Computed values

Compound  Space group  Functional  Unit cell volume (16 atoms) [Å³]
tetragonal CdSe₄SiTl₂  #121  PET-OMat-S (machine-learned potential)  457.0